{"formula": "Y3Rh3Ga", "sg": "No. 63", "xc": "r2SCAN", "number of 4d electrons per yttrium atom in filled states": 1.9, "Y 4d-band center vs. EF (occupied states) [eV]": -2.32, "number of 4d electrons per rhodium atom in filled states": 8.4, "Rh 4d-band center vs. EF (occupied states) [eV]": -2.52, "number of 4s electrons per gallium atom in filled states": 1.2, "Ga 4s-band center vs. EF (occupied states) [eV]": -7.08}
{"formula": "RbKNaH3", "sg": "No. 11", "xc": "r2SCAN", "number of 4p electrons per rubidium atom in filled states": 6.0, "VBM-referenced center of mass of the occupied Rb 4p partial DOS [eV]": -10.51, "number of 3p electrons per potassium atom in filled states": 6.0, "VBM-referenced center of mass of the occupied K 3p partial DOS [eV]": -13.05, "number of 1s electrons per hydrogen atom in filled states": 1.6, "VBM-referenced center of mass of the occupied H 1s partial DOS [eV]": -0.61}